- (TiO₂)₀.₇₈₅(Ta₂O₅)₀.₀₇₅(ZnO)₀.₁₄ glass: r2SCAN+rVV10 (remark: a learned potential made the glass) electronic dielectric constant 5.25, static dielectric constant κ 28.7
- Ag₃CrF₇ in Cmmm: r2SCAN+U avg. Bader vol. (Ag) 17.9 Å³, avg. Bader vol. (Cr) 7.4 Å³, avg. Bader vol. (F) 13.2 Å³